DFT results

1. Gd2CuTiO6 in Pmc21: r2SCAN+U volume of the unit cell (Z = 6) 793.2 Å³
2. kesterite Cu2ZnSnS4: vdW-DF3-opt1 conventional cell volume 314.6 Å³, number of atoms in the cell 16
3. TiTaO4 in I-4m2: r²SCAN unit cell volume 150.6 Å³, number of formula units Z 2
4. ZrSiC2 in P3m1: PBE conventional cell volume (8 atoms) 107.7 Å³